1. monoclinic Sc3YO6 (P21/m, No. 11), Zr atom occupying a Sc lattice site, site 2e at 0.68 0.25 0.01, in the growth that favours it most: r²SCAN with HSE06 band edges formation energy with the Fermi level at midgap -1.96 eV
2. rhombohedral CrScN2 (R-3m, No. 166), (10-11) surface plane, outermost layer a half-occupied layer of N, subsurface a half-occupied layer of Cr, a half-occupied layer of N and Sc: r²SCAN local magnetic moment of the topmost Cr atoms 1.36 μB